DFT results

NdIr2Ge2 (100) [P4/nmm], 4.2 Å film by r²SCAN => magnetization M 0.7 μ_B/atom
FeMoCl6 [P-31c] by r2SCAN+U+rVV10 => magnetization M 0.0 μ_B/atom
Hf2Mn4Al3 [P-3m1] by MN15-L => magnetization M 1.2 μ_B/atom
NbCoNi [Cmcm] by r²SCAN => magnetization M 0.0 μ_B/atom
TiVCl4 [P2/c] by r2SCAN+rVV10 (remark: the magnetic order is undecided) => magnetization M 0.2 μ_B/atom
Zn2MnI6 [P-31m] by HSE => magnetization M 0.6 μ_B/atom
CoAu2Al2 [I4/mmm] by AM05 => magnetization M 0.3 μ_B/atom
CsRbCoI4 [P2_1/m] by r2SCAN+U+rVV10 => magnetization M 0.0 μ_B/atom
TlLa2VMo2O12 [C2/c] by GGA-PBEsol => magnetization M 0.0 μ_B/atom
RbCeSeS [R3m] by r2SCAN+rVV10 => magnetization M 0.2 μ_B/atom
half-Heusler GdPtSb by r²SCAN => magnetization M 0.0 μ_B/atom
CsGdO2 [R-3m] by HSE => magnetization M 0.0 μ_B/atom
Cs2TlMoBr6 [Fm-3m] by r2SCAN+U+rVV10 => magnetization M 0.0 μ_B/atom
hollandite-type BaRu6O12 by r²SCAN => magnetization M 0.0 μ_B/atom
Ti3Ni4 [R-3] by r²SCAN => magnetization M 0.0 μ_B/atom
Ca4PdO6 [R-3c] by r²SCAN => magnetization M 0.0 μ_B/atom
Cu3MgGe4O12 [Pmma] by r2SCAN+U => magnetization M 0.0 μ_B/atom
CoGe3S8F48 [C2/m] by r2SCAN+rVV10 (remark: the magnetic order is undecided) => magnetization M 0.1 μ_B/atom
Mn2O3 [R-3], -2% biaxial strain in the (0001) plane by r²SCAN => magnetization M 1.6 μ_B/atom
Sc2NbVO7 [Cm] by GGA-PBEsol => magnetization M 0.2 μ_B/atom
Zn2GeO3 [P4/nmm] by r²SCAN => magnetization M 0.0 μ_B/atom
VFe4Pd15 [P4/mmm] by r²SCAN => magnetization M 1.0 μ_B/atom
GdFe4B [P6/mmm] by r²SCAN => magnetization M 0.2 μ_B/atom
NbCoZn2 [F-43m] by r²SCAN => magnetization M 0.0 μ_B/atom
BaRuPb2O6 [R-3], on the lattice of CaRuPb2O6 by BLYP => magnetization M 0.1 μ_B/atom
RhPt5 [P4/mmm] by r²SCAN => magnetization M 0.0 μ_B/atom
V6SiC3 [P2_1/m] by r²SCAN => magnetization M 0.0 μ_B/atom
AcCuTe2 [P21/c] by r2SCAN+rVV10 => magnetization M 0.0 μ_B/atom
NaV3O5 [Cmcm] by r²SCAN => magnetization M 0.0 μ_B/atom
YSc3O6 [Ia-3] by r²SCAN => magnetization M 0.0 μ_B/atom
TlLa3O6 [Cmc2_1] by r²SCAN => magnetization M 0.0 μ_B/atom
6H-Ba3NiRu2O9 by r2SCAN+U => magnetization M 0.0 μ_B/atom